DFT results

## Be2GeSiAs4 (I-4)
r2SCAN results
remark: signs depend on the cell's orientation
electrons' part of the Pockels coefficient (r63): -1.59 pm/V
electrons' part of the Pockels coefficient (r41): -1.59 pm/V
electrons' part of the Pockels coefficient (r13): 0.04 pm/V
electrons' part of the Pockels coefficient (r51): 0.04 pm/V

## α-B2O3 (P3121)
r2SCAN results
remark: signs depend on the cell's orientation
electrons' part of the Pockels coefficient (r11): 0.83 pm/V
electrons' part of the Pockels coefficient (r41): 0.00 pm/V

## defect chalcopyrite HgGa2Se4 (I-4)
r2SCAN and r2SCAN+rVV10 results
remark: signs depend on the cell's orientation
electrons' part of the Pockels coefficient (r41): -3.68 pm/V
electrons' part of the Pockels coefficient (r63): -3.52 pm/V
electrons' part of the Pockels coefficient (r51): 0.79 pm/V
electrons' part of the Pockels coefficient (r13): 0.76 pm/V

## InSe3 (P1)
r2SCAN and r2SCAN+rVV10 results
remark: signs depend on the cell's orientation
electrons' part of the Pockels coefficient (r11): 3.79 pm/V
electrons' part of the Pockels coefficient (r22): -2.35 pm/V
electrons' part of the Pockels coefficient (r21): -1.62 pm/V
electrons' part of the Pockels coefficient (r42): 2.32 pm/V
electrons' part of the Pockels coefficient (r32): -1.26 pm/V
electrons' part of the Pockels coefficient (r23): 2.75 pm/V

## K4BaSi3O9 (Ama2)
r2SCAN results
remark: signs depend on the cell's orientation
electrons' part of the Pockels coefficient (r33): 0.37 pm/V
electrons' part of the Pockels coefficient (r13): -0.13 pm/V
electrons' part of the Pockels coefficient (r23): -0.04 pm/V
electrons' part of the Pockels coefficient (r51): -0.13 pm/V
electrons' part of the Pockels coefficient (r42): -0.04 pm/V

## Cd3BeTe4 (P-43m, #215)
r2SCAN and r2SCAN+rVV10 results
remark: signs depend on the cell's orientation
electrons' part of the Pockels coefficient (r41): -3.10 pm/V

## Ag2InBSe4 (I-4, #82)
r2SCAN results
remark: signs depend on the cell's orientation
electrons' part of the Pockels coefficient (r51): 3.56 pm/V
electrons' part of the Pockels coefficient (r41): 2.07 pm/V
electrons' part of the Pockels coefficient (r13): 3.51 pm/V
electrons' part of the Pockels coefficient (r63): 2.04 pm/V

## Li2PO2N (Cmc21)
r2SCAN results
remark: signs depend on the cell's orientation
electrons' part of the Pockels coefficient (r23): 0.34 pm/V
electrons' part of the Pockels coefficient (r42): 0.31 pm/V
electrons' part of the Pockels coefficient (r13): 0.19 pm/V
electrons' part of the Pockels coefficient (r51): 0.17 pm/V

## YCuSe2 (P3m1, #156)
r2SCAN results
remark: signs depend on the cell's orientation
electrons' part of the Pockels coefficient (r33): 3.01 pm/V
electrons' part of the Pockels coefficient (r22): -0.93 pm/V
electrons' part of the Pockels coefficient (r51): -0.20 pm/V
electrons' part of the Pockels coefficient (r13): -0.19 pm/V

## ordered In0.25Al0.75P (P-43m, #215)
r2SCAN results
remark: signs depend on the cell's orientation
electrons' part of the Pockels coefficient (r41): -1.60 pm/V